Compound; Space group; Case; Method; Remark; Result
CuZr₃Sc₃Te₂; P-62m; -; r2SCAN; -; "L* value 73; a* 5; b* value 0.00; C*ab 5"
Sn₂Tl₄Na₂Cs₃; Immm; -; r2SCAN; -; magnetization M 0.0 μB/atom
WCaBa₂N₄; Fddd; -; r2SCAN; -; "maximum phonon wavenumber 912 cm-1; average phonon frequency ⟨ω⟩ 295 cm-1; Debye temperature from the mean phonon frequency 566 K; widest phononic band gap 254 cm-1; vibrational zero-point energy 54.8 meV per atom; mass-specific isochoric heat capacity at 298 K 0.293 J/g·K"
La3RhC4; C2/m; -; r2SCAN; -; resistivity–mean free path product along the worst axis 63.8 ×10⁻¹⁶ Ω m²
Pb₂VO₈Se₂Cl; P2₁; -; optB86b-vdW; -; formation energy from the elements -1.5 eV per atom
NbFeCa₂O₆; P2₁/c; -; r²SCAN+U; -; "max. atomic-sphere spin moment ms 4.01 Bohr magnetons; energy difference E_non-AM − EAM between the most stable non-altermagnetic and altermagnetic orders -13 meV per magnetic atom"
layered perovskite Ti₂Ca₃O₇; -; Ti interstitial; r²SCAN with HSE06 band edges; further charges may be stable; (4+/3+) level relative to the valence band maximum 3.90 eV
Mo₄Sm₄O₁₁; Pbam; -; r²SCAN+U; -; "hole effective mass along c 18 mₑ; b-axis hole mass mh,b 30 mₑ"
delafossite silver aluminate; R-3m; -; r2SCAN; -; "modulus of elasticity in shear 63 GPa; elastic modulus 170 GPa"
Tl3CrPu2Se6; C2/m; -; r²SCAN+rVV10; -; magnetization 0.46 T
Si (111) (Fd-3m)/AlAsO₄ (0001) (P3₁21); -; -; r²SCAN+rVV10; -; "separation work 1.89 J/m2; closest atomic contact across the interface 1.64 Å; interface dipole Δ -1.10 eV"
ilmenite silver antimonate; R-3; -; r²SCAN+rVV10; -; magnetization M 0.0 μB/atom